First-principles data

| Formula | Symmetry | System | Functional | Result |
|---|---|---|---|---|
| monoclinic Li2Fe2Br7 | #7 | - | r2SCAN+U+rVV10 | net spin moment 0.00 Bohr magnetons per atom |
| RbCdAuS2 | Pcca | holes | HSE06 with spin–orbit coupling | thermopower S with 1e+18 carriers/cm³ at 600 K 591 μV/K; thermopower S with 1e+19 carriers/cm³ at 600 K 394 μV/K; thermopower S with 1e+20 carriers/cm³ at 600 K 207 μV/K; thermopower S with 1e+21 carriers/cm³ at 600 K 84 μV/K |
| tetragonal Sc5IrGa2 | #140 | - | r2SCAN | occupation n_4p per Ga atom 2.8; EF-referenced center of mass of the occupied Ga 4p partial DOS -2.01 eV |
| hexagonal ordered WSe1.5S0.5 | #187 | conduction-band electrons | HSE06 with spin–orbit coupling | (S²σ/τ)_max at T = 300 K 4.2 ×10¹⁰ W/(m K² s); (S²σ/τ)_max at T = 600 K 8.2 ×10¹⁰ W/(m K² s); (S²σ/τ)_max at T = 900 K 12 ×10¹⁰ W/(m K² s) |